When La2Co2Ga (space group R-3m, no. 166) (in the unit cell of La2Co2Si) is calculated with HSE, the calculated band gap Eg is 0.00 eV. When TaVNi6 (space group Cmmm) is calculated with AM05, the calculated band gap Eg is 0.00 eV. When TiS5 (space group Cmcm, no. 63) is calculated with DFT-LDA, the calculated band gap Eg is 0.00 eV. When Ti2SiSb3 (space group P-4m2, no. 115) is calculated with HISS+SOC, the calculated band gap Eg is 0.00 eV. We ran HSE on LiCdSiO3(OH) (space group P2_1, no. 4) and found that its calculated band gap Eg is 4.53 eV. We ran r²SCANh on BaO (space group F-43m, no. 216) and found that its calculated band gap Eg is 3.37 eV. In the lab, BaO (rocksalt, Fm-3m) shows a band gap of 4.0 eV. We ran r²SCAN+rVV10 on Os3Ge3As4 (space group R-3m) (no spin) and found that its calculated band gap Eg is 0.00 eV. When Ba4TeSeI2 (space group P2/m, no. 10) is calculated with HSE, the calculated band gap Eg is 0.00 eV.